{"compound": "YNiF5", "space_group": "C2/c", "system": "(100) surface, 8.1 Å film", "method": "PBEsol+DMFT", "remark": "not the ground state", "max. long-lived d moment (PM state) [μB]": 1.941, "largest instantaneous d-electron local moment [μB]": 1.956}
{"compound": "PtVS2", "space_group": "R-3m", "method": "DFT-r2SCAN", "perceptual lightness L*": 78, "a*": 0.00, "b*": 6, "metric chroma C*ab": 6}
{"compound": "6H-Ba4Sb2O9", "method": "DFT-r2SCAN", "remark": "has imaginary modes; without LO-TO splitting", "highest phonon wavenumber at q = 0 (without LO–TO splitting) [1/cm]": 763}
{"compound": "Ca3YSe4", "space_group": "Cmmm", "method": "r²SCAN+rVV10", "heat of formation [eV/atom]": -2.25}